r2SCAN+U gives orthorhombic ScNi2ErO5 (Pmc2_1) a volume of the unit cell (18 atoms) of 227.5 Å³ and a volume per atom of 12.64 Å³.
r2SCAN+rVV10 predicts that hexagonal BiBaCs (P6_3/mmc) has a volume of the unit cell (Z = 2) of 258.8 Å³.
r2SCAN+rVV10 predicts that trigonal Th2CN4 (P-3m1) has a volume of the unit cell (7 atoms) of 113.8 Å³ and a volume per atom of 16.25 Å³.
PBEsol predicts that Fe2Pt (C2/m) has a volume of the unit cell of 155.0 Å³, a number of atoms in the cell of 12 and a volume per atom of 12.91 Å³.